PBEsol predicts that NaYSe2 (space group R-3m) has an entropy at 298.15 K of 149.04 J/(mol K). PET-OMAD-S (machine-learned potential) predicts that Nb3V (space group Fm-3m) has a directionally averaged linear coefficient of thermal expansion (CTE) at 300 K of 8.904 ×10⁻⁶ K⁻¹, an average Grüneisen parameter at 300 K of 1.644, an isobaric heat capacity at 300 K of 96.76 J/(mol K) and an entropy at 298.15 K of 143.48 J/(mol K). a learned potential, harmonic, on a structure that the potential relaxed and DFT didn't predicts that RbLa2CuTeSe3 (space group Cmcm) (element: Cu) has an upper edge divided by lower edge of the lowest-frequency gap in the phonon spectrum computed with a machine-learning force field (1 without a gap) of 1, a zero-point vibrational energy (ZPVE) from a machine-learning interatomic potential of 20.7 meV/atom, a MLIP vibrational entropy S_vib at 298 K of 348.0 J/(mol K), an average vibrational frequency of Cu from a machine-learning potential of 99 cm⁻¹ and a √⟨u²⟩ per Cartesian direction for Cu at T = 298 K (machine-learned force field) of 0.137 angstrom. a learned potential, quasi-harmonic to first order, at constant pressure, on a structure that the potential relaxed and DFT didn't gives CaIr2SiP (space group I4mm) a molar heat capacity Cp at 300 K using a machine-learning force field of 112.5 J/(mol K). PBEsol, quasi-harmonic to first order, at constant pressure, with the electrons' part, if any gives barium selenate (BaSeO4) (space group I4_1/a) an isobaric heat capacity Cp at 300 K (PBEsol) of 117.0 J/(mol K). PET-MAD, harmonic (on a structure that the potential relaxed and DFT didn't) gives YZrNi2H6 (space group Amm2) (element: H) an upper edge divided by lower edge of the lowest-frequency gap in the phonon spectrum computed with a machine-learning force field (1 without a gap) of 2.67, a zero-point vibrational energy (ZPVE) from a machine-learning interatomic potential of 123.5 meV/atom, a MLIP vibrational entropy S_vib at 298 K of 148 J/(mol K), a harmonic phonon heat capacity at 298 K calculated with a machine-learned potential of 126 J/(mol K), an average vibrational frequency of H from a machine-learning potential of 1003 cm⁻¹ and a √⟨u²⟩ per Cartesian direction for H at T = 298 K (machine-learned force field) of 0.144 angstrom. PET-OMAD-S (machine-learned potential) gives TiAl2 (space group Cmcm) a lowest optical phonon frequency at Γ (imaginary shown as negative) of 172.0 cm⁻¹, a directionally averaged linear coefficient of thermal expansion (CTE) at 300 K of 11.68 ×10⁻⁶ K⁻¹, an average Grüneisen parameter at 300 K of 1.466, an isobaric heat capacity at 300 K of 67.83 J/(mol K) and an entropy at 298.15 K of 73.08 J/(mol K). PET-MAD, harmonic (on a structure that the potential relaxed and DFT didn't) predicts that Hf9Ge5Te7 (space group P3m1) has an upper edge divided by lower edge of the lowest-frequency gap in the phonon spectrum computed with a machine-learning force field (1 without a gap) of 1.14, a zero-point vibrational energy (ZPVE) from a machine-learning interatomic potential of 23.9 meV/atom, a MLIP vibrational entropy S_vib at 298 K of 850 J/(mol K) and a harmonic phonon heat capacity at 298 K calculated with a machine-learned potential of 504 J/(mol K). PBEsol gives fluorite-type PtSn2 (space group Fm-3m) a lowest optical phonon frequency at Γ (imaginary shown as negative) of 131.2 cm⁻¹, a directionally averaged linear coefficient of thermal expansion (CTE) at 300 K of 11.51 ×10⁻⁶ K⁻¹, an average Grüneisen parameter at 300 K of 2.039, an isobaric heat capacity at 300 K of 75.21 J/(mol K) and an entropy at 298.15 K of 128.52 J/(mol K). a learned potential, harmonic, at constant volume, on a structure that the potential relaxed and DFT didn't gives Ca3PN (space group Pnma) a harmonic phonon heat capacity at 298 K calculated with a machine-learned potential of 110.0 J/(mol K). PBEsol, harmonic gives Al3VO7 (space group R3m) a ratio of upper to lower edge frequency of the lowest phonon band gap (PBEsol, 1 if no gap) of 1.08, a phonon zero-point energy (ZPE) with the PBEsol functional of 84.2 meV/atom, a phonon entropy at 298 K calculated with the PBEsol functional of 167 J/(mol K) and a harmonic lattice specific heat at 298 K computed with the PBEsol functional of 187 J/(mol K). PET-OMAD-S (machine-learned potential) predicts that La4P3Te (space group Pm-3m) has a directionally averaged linear coefficient of thermal expansion (CTE) at 300 K of 9.635 ×10⁻⁶ K⁻¹, an average Grüneisen parameter at 300 K of 1.633, an isobaric heat capacity at 300 K of 195.20 J/(mol K) and an entropy at 298.15 K of 320.72 J/(mol K).